Simulation summary

Calculations on Ga4NPSb2 (space group R3m) with r2SCAN meta-GGA yield a cell volume V (hexagonal axes) of 531.1 Å³ and a number of atoms in the cell of 24.
With DFT (PBEsol), we obtain for cubic BeCo2Si (space group Fm-3m, cubic) a unit cell volume of 149.3 Å³, a number of atoms in the cell of 16 and a volume per atom of 9.330 Å³.
With MACE-MPA-0 (machine-learned potential), we obtain for monoclinic SnCdLi2TeSe3 (space group Cm, monoclinic) a cell volume (16 atoms) of 457.3 Å³ and a volume per atom of 28.58 Å³.
Calculations on rhombohedral Al2PSb (space group R3m, rhombohedral) with PET-MAD-S 1.6 (machine-learned potential) yield a unit cell volume (hexagonal axes) of 297.5 Å³, a number of atoms in the cell of 12 and a volume per atom of 24.79 Å³.
With r2SCAN+U, we obtain for monoclinic MoAg2O5 (space group C2/c, monoclinic) a volume of the conventional unit cell (32 atoms) of 446.4 Å³.
With r2SCAN meta-GGA, we obtain for Ba4Zn3AgGe4 (space group I-42m) a cell volume V of 646.2 Å³ and a number of atoms in the cell of 24.
Calculations on Li2BaSnO4 (space group I-42m) with r2SCAN meta-GGA yield a conventional cell volume of 224.3 Å³ and a number of atoms in the cell of 16.
Calculations on orthorhombic Si3GeSn2 (space group Imm2, orthorhombic) with DFT (PBE) yield a volume of the unit cell of 311.0 Å³ and a number of atoms in the cell of 12.
Calculations on half-Heusler SnInLi (space group F-43m, cubic) with r2SCAN+rVV10 yield a volume of the unit cell of 299.3 Å³ and a number of formula units Z of 4.
Calculations on rhombohedral SbGaAs2 (space group R3m, rhombohedral) with DFT (PBE) yield a volume of the unit cell (hexagonal axes) of 360.9 Å³ and a number of atoms in the cell of 12.
Calculations on stibnite Sb2S3 with rVV10 yield a unit cell volume of 509.6 Å³, a number of formula units Z of 4 and a volume per atom of 25.48 Å³.
Calculations on Sc2Ti4In3C3 (space group C2/c) with r2SCAN meta-GGA yield a volume of the conventional unit cell of 768.5 Å³, a number of formula units Z of 4 and a volume per atom of 16.01 Å³.
With PET-MAD-S 1.6 (machine-learned potential), we obtain for monoclinic Sn3InPt2Sr2 (space group Cm, monoclinic) a volume of the unit cell (Z = 2) of 401.6 Å³.
Calculations on trigonal Sm2CN2O2 (space group P-3m1, trigonal) with MACE-MPA-0 (machine-learned potential) yield a unit cell volume (Z = 1) of 105.9 Å³.
Calculations on monoclinic La6SiSb2Se3 (space group C2/m, monoclinic) with r2SCAN+rVV10 yield a volume of the unit cell of 740.6 Å³, a number of atoms in the cell of 24 and a volume per atom of 30.86 Å³.
Calculations on monoclinic Sn2Pt2Sc (space group P2_1/m, monoclinic) with r2SCAN meta-GGA yield a volume of the conventional unit cell (Z = 2) of 206.6 Å³.